DFT results

With r2SCAN+U, we obtain for triclinic Gd5Mo2O12 [#1] an electron DOS effective mass of 5.2 m_0, an effective density of states at the conduction band edge at 300 K of 3e+20 cm⁻³, a separation between the lowest conduction band and the next one of the same spin of 0.05 eV, an energy offset to the CBM of the other spin channel of 0.00 eV, a hole effective mass mh* of 19 m_0 and a hole DOS mass mdh of 7.7 m_0.

Calculations on rhombohedral YScSe3 [#161] with r2SCAN+rVV10 yield an electron DOS effective mass of 5.0 m_0, an effective density of states at the conduction band edge at 300 K of 2.8e+20 cm⁻³, a ΔE to next CB of 0.00 eV, a hole effective mass mh* of 0.58 m_0, a hole DOS mass mdh of 0.57 m_0 and an effective valence band density of states (300 K) of 1.1e+19 cm⁻³.

Calculations on UGeCl6 [R-3] with r2SCAN+U yield an electron DOS effective mass of 5.1 m_0, an effective density of states at the conduction band edge at 300 K of 2.9e+20 cm⁻³, a separation between the lowest conduction band and the next one of the same spin of 0.01 eV, an energy offset to the CBM of the other spin channel of 1.04 eV, a hole effective mass mh* of 0.88 m_0 and a hole DOS mass mdh of 0.53 m_0.

Calculations on YVS3 [Pnma] with DFT (r2SCAN) yield an electron DOS effective mass of 2.1 m_0, an effective density of states at the conduction band edge at 300 K of 7.7e+19 cm⁻³, a separation between the lowest conduction band and the next one of the same spin of 0.00 eV, an energy offset to the CBM of the other spin channel of 0.84 eV, a hole effective mass mh* of 2.4 m_0 and a hole DOS mass mdh of 6.3 m_0.

Calculations on monoclinic ordered Cs0.2Rb0.8F [#12] with DFT (r2SCAN) yield an electron DOS effective mass of 0.47 m_0, an effective density of states at the conduction band edge at 300 K of 8e+18 cm⁻³, a ΔE to next CB of 1.31 eV, a hole effective mass mh* of 11 m_0, a hole DOS mass mdh of 19 m_0 and an effective valence band density of states (300 K) of 2.1e+21 cm⁻³.

Calculations on orthorhombic Nb2SbO7F [#65] with DFT (r2SCAN) yield an electron DOS effective mass of 0.37 m_0, an effective density of states at the conduction band edge at 300 K of 5.8e+18 cm⁻³, a ΔE to next CB of 0.20 eV, a hole effective mass mh* of 2.4 m_0, a hole DOS mass mdh of 4.9 m_0 and an effective valence band density of states (300 K) of 2.7e+20 cm⁻³.

Calculations on orthorhombic CaFe2O4 [#62] with r2SCAN+U yield an electron DOS effective mass of 5.5 m_0, an effective density of states at the conduction band edge at 300 K of 3.2e+20 cm⁻³, a separation between the lowest conduction band and the next one of the same spin of 0.00 eV, an energy offset to the CBM of the other spin channel of 0.12 eV, a hole effective mass mh* of 1.8 m_0 and a hole DOS mass mdh of 3.0 m_0.

Calculations on hexagonal BaSrAsH [#186] with r2SCAN+rVV10 yield an electron DOS effective mass of 6.4 m_0, an effective density of states at the conduction band edge at 300 K of 4e+20 cm⁻³, a ΔE to next CB of 0.00 eV, a hole effective mass mh* of 2.3 m_0, a hole DOS mass mdh of 7.6 m_0 and an effective valence band density of states (300 K) of 5.3e+20 cm⁻³.

Calculations on monoclinic K2Be3Se4 [#13] with DFT (r2SCAN) yield an electron DOS effective mass of 0.47 m_0, an effective density of states at the conduction band edge at 300 K of 8e+18 cm⁻³, a ΔE to next CB of 0.44 eV, a hole effective mass mh* of 1.4 m_0, a hole DOS mass mdh of 3.2 m_0 and an effective valence band density of states (300 K) of 1.4e+20 cm⁻³.

With DFT (r2SCAN), we obtain for rhombohedral Ba3Mo2O9 [#167] an electron DOS effective mass of 11 m_0, an effective density of states at the conduction band edge at 300 K of 9.2e+20 cm⁻³, a ΔE to next CB of 0.00 eV, a hole effective mass mh* of 6.7 m_0, a hole DOS mass mdh of 6.2 m_0 and an effective valence band density of states (300 K) of 3.9e+20 cm⁻³.

Calculations on YBiNi2O6 [R3] with r2SCAN+U yield an electron DOS effective mass of 0.48 m_0, an effective density of states at the conduction band edge at 300 K of 8.3e+18 cm⁻³, a separation between the lowest conduction band and the next one of the same spin of 2.75 eV, an energy offset to the CBM of the other spin channel of 0.01 eV, a hole effective mass mh* of 5.9 m_0 and a hole DOS mass mdh of 10 m_0.

With DFT (r2SCAN), we obtain for monoclinic La(OH)2I [#11] an electron DOS effective mass of 2.7 m_0, an effective density of states at the conduction band edge at 300 K of 1.1e+20 cm⁻³, a ΔE to next CB of 0.10 eV, a hole effective mass mh* of 1.4 m_0, a hole DOS mass mdh of 2.4 m_0 and an effective valence band density of states (300 K) of 9.5e+19 cm⁻³.

Calculations on orthorhombic Ca3ZnP [#62] with r2SCAN+rVV10 yield an electron DOS effective mass of 3.3 m_0, an effective density of states at the conduction band edge at 300 K of 1.5e+20 cm⁻³, a separation between the lowest conduction band and the next one of the same spin of 0.00 eV, a hole effective mass mh* of 2.0 m_0, a hole DOS mass mdh of 4.1 m_0 and an effective valence band density of states (300 K) of 2.1e+20 cm⁻³.

With r2SCAN+rVV10, we obtain for CsInIBr [Pm] an electron DOS effective mass of 1.0 m_0, an effective density of states at the conduction band edge at 300 K of 2.6e+19 cm⁻³, a ΔE to next CB of 1.45 eV, a hole effective mass mh* of 0.57 m_0, a hole DOS mass mdh of 0.63 m_0 and an effective valence band density of states (300 K) of 1.2e+19 cm⁻³.

With r2SCAN+rVV10, we obtain for monoclinic C18H8Cl4O2 [#15] an electron DOS effective mass of 2.5 m_0, an effective density of states at the conduction band edge at 300 K of 9.9e+19 cm⁻³, a ΔE to next CB of 0.00 eV, a hole effective mass mh* of 3.7 m_0, a hole DOS mass mdh of 5.2 m_0 and an effective valence band density of states (300 K) of 3e+20 cm⁻³.

Calculations on orthorhombic BaDyCo4O7 [#36] with r2SCAN+U yield an electron DOS effective mass of 9.1 m_0, an effective density of states at the conduction band edge at 300 K of 6.9e+20 cm⁻³, a separation between the lowest conduction band and the next one of the same spin of 0.00 eV, a hole effective mass mh* of 4.4 m_0, a hole DOS mass mdh of 7.1 m_0 and an effective valence band density of states (300 K) of 4.8e+20 cm⁻³.